{"compound": "ordered SiTe1.5S0.5", "space_group": "Cm, monoclinic", "system": "free holes", "method": "r²SCAN with spin–orbit coupling", "remark": "The undoped crystal's own electrons and holes change the coefficient by 10 μV/K or more up to 10¹⁹ per cm³ at 900 K, and the second set's often at heavier doping and lower temperature too. Those values hang on the gap, and on giving electrons and holes the same relaxation time. r2SCAN usually makes a gap too narrow. HSE06 gives these bands a gap of 1.38 eV", "Seebeck coefficient (1e+18 cm⁻³ doping, 300 K) [uV/K]": 607, "Seebeck coefficient (1e+19 cm⁻³ doping, 300 K) [uV/K]": 410, "Seebeck coefficient (1e+20 cm⁻³ doping, 300 K) [uV/K]": 225, "Seebeck coefficient (1e+21 cm⁻³ doping, 300 K) [uV/K]": 78}
{"compound": "Ga2P3O9F3", "space_group": "P6_3/m, hexagonal", "system": "conduction electrons", "method": "HSE06 with spin–orbit coupling", "Seebeck coefficient (1e+18 cm⁻³ doping, 300 K) [uV/K]": -414, "Seebeck coefficient (1e+19 cm⁻³ doping, 300 K) [uV/K]": -223, "Seebeck coefficient (1e+20 cm⁻³ doping, 300 K) [uV/K]": -73}